boron monoarsenide (#136), carriers: holes | a thermal average over PBEsol's bands (fitted to HSE06's, with spin-orbit coupling) | HSE06 hole conductivity mass m*_cond 0.385 m_e
molybdenum(IV) telluride (#160) | a thermal average over PBEsol's bands (fitted to HSE06's, with spin-orbit coupling) | HSE06 hole conductivity mass m*_cond 1.239 m_e
Mg₂CaSb₂ (#164) | a thermal average over PBEsol's bands (fitted to HSE06's, with spin-orbit coupling) | HSE06 hole conductivity mass m*_cond 0.312 m_e